First-principles data

* Sr4Al6O12Te sodalite, p-type transport: r²SCAN + SOC (remark: The holes are so heavy that they may hop rather than move in bands, which the calculation assumes) thermopower at 300 K for a doping level of 1e+18 cm⁻³ 762 μV/K, thermopower at 300 K for a doping level of 1e+19 cm⁻³ 564 μV/K, thermopower at 300 K for a doping level of 1e+20 cm⁻³ 365 μV/K, thermopower at 300 K for a doping level of 1e+21 cm⁻³ 161 μV/K
* antiperovskite Y3AlC, free carriers (electrons): r²SCAN + SOC (remark: The undoped crystal's own electrons and holes change the coefficient by 10 μV/K or more up to 10²⁰ per cm³ at 300 K, up to 10²⁰ at 600 K and up to 10²¹ at 900 K, and the second set's often at heavier doping and lower temperature too. Those values hang on the overlap, and on giving electrons and holes the same relaxation time. r2SCAN can close a real gap. HSE06 gives these bands no gap) thermopower at 300 K for a doping level of 1e+18 cm⁻³ -34 μV/K, thermopower at 300 K for a doping level of 1e+19 cm⁻³ -36 μV/K, thermopower at 300 K for a doping level of 1e+20 cm⁻³ -47 μV/K, thermopower at 300 K for a doping level of 1e+21 cm⁻³ -35 μV/K